Computed values

Li2BeI4 (I-42m) by r2SCAN + spin-orbit coupling => r2SCAN+SOC band gap 4.51 eV
CeN$_{4}$Th$_{2}$ (#55) by r2SCAN + spin-orbit coupling => r2SCAN+SOC band gap 1.18 eV
LiBe2AsH2 (P21/m) by r2SCAN + spin-orbit coupling => r2SCAN+SOC band gap 3.13 eV
Cu(NH<sub>3</sub>)<sub>2</sub>Br (C2/c, #15) by r2SCAN + spin-orbit coupling => r2SCAN+SOC band gap 2.39 eV